Calculated properties

Q: What does r2SCAN + spin-orbit coupling give for p-type transport in C$_3$KN$_3$O$_4$ (C2/m, monoclinic) (remark: The undoped crystal's own electrons and holes change the coefficient by 10 μV/K or more up to 10¹⁸ per cm³ at 900 K, and the second set's often at heavier doping and lower temperature too. Those values hang on the gap, and on giving electrons and holes the same relaxation time. r2SCAN usually makes a gap too narrow. HSE06 gives these bands a gap of 1.61 eV)?
A: The Seebeck coefficient α for a doping density of 1e+18/cm³ at 900 K is 587 μV/K, the Seebeck coefficient α for a doping density of 1e+19/cm³ at 900 K is 472 μV/K, the Seebeck coefficient α for a doping density of 1e+20/cm³ at 900 K is 278 μV/K and the Seebeck coefficient α for a doping density of 1e+21/cm³ at 900 K is 102 μV/K.

Task: estimate the HSE06 hybrid DFT result for calcium tungsten oxide (CaWO$_4$) (I4$_1$/a, tetragonal) (r²SCAN-relaxed geometry).
Answer: calculated energy gap 5.69 eV

Task: estimate the r2SCAN shifted to the HSE06 gap result for K3PdH5 (P4/mbm).
Answer: zero-frequency electronic refractive index 1.75, ε$_∞$ 3.07, index of refraction at 589 nm 1.81, long-wavelength birefringence 0.028, birefringence at 589 nm 0.026 and V-number 19

Q: What does r2SCAN+rVV10 give for Bi$_3$Br$_4$LaO$_4$ (Amm2, orthorhombic)?
A: The monolayer thickness between outermost atomic centers is 5.72 Å, the monolayer strain on release from the crystal is -0.8 %, the basal spacing of the crystal is 8.02 Å and the minimum interlayer atom–atom distance is 3.70 Å.

Q: What does r2SCAN+rVV10 and r2SCAN give for AlBiTe$_3$ (P2$_1$/m, monoclinic)?
A: The centre of the most intense infrared absorption band is 352 cm-1, the I$_{IR}$ of the strongest band is 366 km/mol, the sum of infrared (IR) band intensities is 1426 km/mol and the maximum polar LO phonon wavenumber is 374 cm-1.

Task: estimate the r2SCAN meta-GGA result for CrTaTi (Imma, orthorhombic).
Answer: DOS at E$_F$ with SOC 1.21 per eV per atom and E$_{coh}$ (SOC) 5.04 eV per atom

Q: What does r2SCAN meta-GGA give for the (110) face of Ir$_2$Y$_3$ (I4/mcm, tetragonal) (outermost layer Y$_8$Ir$_{10}$, subsurface Ir)?
A: The WF is 3.44 eV.

Q: What does r2SCAN meta-GGA give for S$_6$Sc$_3$Sn (R$\bar{3}$, rhombohedral)?
A: The bulk modulus B is 72 GPa.

Task: estimate the DFT-LDA result for the (11$\bar{2}$0) face of AgF$_6$K (R$\bar{3}$m, rhombohedral) (11.5 Å thin film).
Answer: surface ionization potential 9.40 eV

Task: estimate the r2SCAN meta-GGA result for the (11$\bar{2}$) face of Ir$_2$Ti (C2/m, monoclinic).
Answer: specific surface energy 2.52 J/m²

Task: estimate the r2SCAN with HSE06 band edges result for interstitial Se in wurtzite ZnSe (P63mc).
Answer: donor level (1+/0) above E$_v$ 0.49 eV and donor level (1+/0) below E$_c$ 1.96 eV

Task: estimate the HSE06 hybrid DFT result for As migration by the interstitial mechanism in ZnS (F-43m) (zinc-blende, charge +1).
Answer: 3D migration energy barrier E$_m$ 0.82 eV

Q: What does HSE06+BSE give for Cd$_2$HfO$_6$Ti (R3, rhombohedral) (+1.5% strain applied along the [0001] axis)?
A: The n$_{BSE}$(589 nm) is 2.303.

Task: estimate the r2SCAN shifted to the HSE06 gap result for lead fluoride sulfate (Pb$_2$(SO$_4$)F$_2$) (C2/c, monoclinic).
Answer: zero-frequency electronic refractive index 1.88, ε$_∞$ 3.52, index of refraction at 589 nm 1.91, long-wavelength birefringence 0.020, birefringence at 589 nm 0.021 and V-number 37
Experimentally, it has a refractive index of 1.872 (grandreefite, single crystal, at 589 nm, least principal value).

Task: estimate the r2SCAN meta-GGA result for Ba$_2$CoO$_6$Ru (C2/m, monoclinic).
Answer: Neel temperature 322 K, T$_{ord}$ (mean field) 482 K, Θ$_{CW}$ 38 K, bandwidth of spin-wave excitations 132 meV, max. magnon speed 23 km/s and minimum magnon velocity v$_{min}$ 18 km/s

Task: estimate the r2SCAN+rVV10 result for AlAsO$_6$Zn$_2$ (P2$_1$/c, monoclinic).
Answer: average volume per atom 11.8 Å³/atom

Task: estimate the r2SCAN meta-GGA result for the neutral nitrogen vacancy in strontium mononitride (SrN) (C2/m, monoclinic) (4i, frac. coords. 0.25 0 0.75, μ_N at the N-rich limit).
Answer: unrelaxed defect formation energy 2.22 eV and change in total magnetic moment 1 Bohr magnetons

Q: What does r2SCAN meta-GGA give for LaMgCuP2 (P3m1)?
A: The average vibrational frequency of the lanthanum atoms is 116 cm-1, the average vibrational frequency of the magnesium atoms is 259 cm-1, the average vibrational frequency of the copper atoms is 95 cm-1 and the average vibrational frequency of the phosphorus atoms is 253 cm-1.

Task: estimate the r2SCAN meta-GGA result for CuLa$_2$N$_3$ (Immm, orthorhombic) (+2.4% (100) biaxial strain, out-of-plane dimension fixed) (remark: doubtful).
Answer: electronic DOS in a window of about ±0.2 eV centered on the Fermi energy 0.529 states/eV per atom and spin polarization around the Fermi energy -49.36 %

Q: What does r2SCAN meta-GGA give for Na$_5$O$_5$Pu (C2/m, monoclinic)?
A: The total magnetic moment per atom is 0.00 μ_B/atom.

Task: estimate the HSE06 hybrid DFT result for Ba$_3$O$_9$Pt$_2$ (R$\bar{3}$c, rhombohedral).
Answer: calculated bandgap E$_g$ for a single spin orientation 3.96 eV

Q: What does r2SCAN+U give for CuFeMg$_{30}$O$_{32}$ (P4/mmm, tetragonal)?
A: The net magnetization is 0.098 T.

Task: estimate the r2SCAN meta-GGA result for β-trilithium phosphate (at T = 600 K).
Answer: cutoff frequency for 50% of the phonon heat transport 99 cm-1 and cutoff frequency for 90% of the phonon heat transport 200 cm-1

Task: estimate the vdW-DF3-opt1 result for ferroelectric LN.
Answer: ΔE relative to P4mm -97.30 meV per atom

Q: What does r2SCAN meta-GGA give for Ga$_3$MgPt$_3$ (R$\bar{3}$, rhombohedral)?
A: The L* value is 80, the CIELAB red-green coordinate a* is 0.00, the CIE 1976 b* coordinate is 1 and the chroma C* is 1.

Task: estimate the r2SCAN meta-GGA result for IrO$_8$Ru$_3$ (Immm, orthorhombic) (at T = 600 K).
Answer: cutoff frequency for 50% of the phonon heat transport 95 cm-1 and cutoff frequency for 90% of the phonon heat transport 230 cm-1

Task: estimate the r2SCAN+U result for O$_8$P$_2$VZr (C2/m, monoclinic).
Answer: elastic stiffness constant C$_{44}$ 82.6 GPa, elastic stiffness constant C$_{55}$ 76.7 GPa, elastic stiffness constant C$_{66}$ 50.0 GPa, elastic stiffness constant C$_{15}$ 12.3 GPa, elastic stiffness constant C$_{25}$ 17.0 GPa and elastic stiffness constant C$_{35}$ 8.0 GPa

Q: What does r2SCAN+rVV10 give for La$_3$NbS$_5$ (Pnma, orthorhombic)?
A: The max. atomic moment is 0.93 Bohr magnetons, the net magnetization is 0.00 T, the modulus of the electron spin polarization P(E$_F$) is 0.00 % and the FM stabilisation energy against the most favourable competing order is -39.6 meV per magnetic atom.

Q: What does r2SCAN meta-GGA give for AgGe$_2$Sr$_2$ (C2/m, monoclinic)?
A: The G-modulus is 28.4 GPa, the Young's modulus is 69.5 GPa, the Poisson ratio is 0.23, the density is 5.32 g cm⁻³, the bulk modulus (K) is 39.4 GPa and the universal anisotropy index A^U is 0.59.

Q: What does r2SCAN+rVV10 give for ClEuI (Pnma, orthorhombic)?
A: The energy above the convex hull is 0.0 meV per atom, the cohesive energy E$_c$ is 4.10 eV per atom, the density is 5.90 g cm⁻³ and the ΔE$_f$ with SOC is -2.367 eV per atom.

Q: What does HSE06+D3 give for Sb$_4$Se$_3$ (Pnma, orthorhombic)?
A: The highest zone-centre vibrational wavenumber from HSE06, excluding the LO shift is 225 cm-1, the absolute Raman efficiency of the dominant line above 50 cm⁻¹ at the HSE06 level is 119643 10⁻⁹ per cm and steradian, the fraction of the total integrated Raman intensity in the strongest peak (HSE06) is 51 %, the sum of HSE06 scattering efficiencies of all Raman peaks above 50 cm⁻¹ excluding longitudinal optical phonons is 234830 10⁻⁹ per cm and steradian and the position of the strongest Raman peak (HSE06) is 170 cm-1.

Q: What does r2SCAN+rVV10 with HSE06 band edges give for tetragonal AlInP$_2$(001) [zincblende (100)]/chalcopyrite MgGeP$_2$(001), fit 2 (remark: not checked against measurements)?
A: The valence band offset ΔE$_v$ (positive if lower in MgGeP$_2$) is 0.01 eV and the conduction band offset ΔE$_c$ (positive if lower in MgGeP$_2$) is 0.11 eV.